First-principles data

When SrCuN (strontium copper nitride) (P4/mmm) is calculated with r²SCAN+rVV10, the volume of the unit cell (3 atoms) is 52.38 Å³.
When Ti₄Mo₅ intermetallic (Fmmm) is calculated with DFT-PBEsol, the unit cell volume (Z = 4) is 557.5 Å³ and the volume per atom is 15.49 Å³.
When Ga4AlPAs4 (I-4m2) is calculated with r²SCAN+D3(BJ), the volume of the conventional unit cell is 439.3 Å³ and the number of formula units Z is 2.
When NbV₃O₁₀ (niobium vanadium oxide) (Pc) is calculated with r²SCAN+U, the unit cell volume (28 atoms) is 300.7 Å³.
We ran DFT-r2SCAN on Rh₄ZnAl₃ intermetallic (Pmmm) and found that its unit cell volume is 105.5 Å³ and its number of formula units Z is 1.
We ran DFT (LDA) on PdIr₂Si₃ (palladium iridium silicide) (P4mm) and found that its unit-cell volume is 163.6 Å³, its number of formula units Z is 2 and its volume per atom is 13.63 Å³.
When Ge2CO2 (I-4m2) is calculated with DFT (LDA), the cell volume V is 114.2 Å³, the number of formula units Z is 2 and the volume per atom is 11.42 Å³.
We ran DFT-r2SCAN on Sc₂AlTe (scandium aluminum telluride) (Cmcm) and found that its volume of the conventional unit cell (Z = 4) is 372.0 Å³ and its volume per atom is 23.25 Å³.
When Na4Al3Ti3O12Cl (P1) is calculated with DFT-r2SCAN, the cell volume (Z = 1) is 318.8 Å³.
We ran DFT-r2SCAN on La₂CCl (R3̄m) and found that its conventional cell volume (hexagonal axes) is 283.9 Å³, its number of formula units Z is 3 and its volume per atom is 23.66 Å³.
We ran DFT-PBEsol on Fe2SnSi (P-6m2) and found that its cell volume V is 174.5 Å³ and its number of formula units Z is 3.
When In6Al2O (Fm-3m) is calculated with MACE-MPA-0 (machine-learned potential), the conventional cell volume (Z = 4) is 845.7 Å³.